First-principles data

Crystal & Space group & Theory & Result \\
\hline
LaPdCu$_{2}$ & Pmma & r²SCAN+rVV10 & shear modulus 25 GPa; Young's modulus 70 GPa \\
Cs$_{4}$As$_{2}$O$_{5}$ & Cm & r²SCAN+rVV10 & distance to the next valence band 0.67 eV \\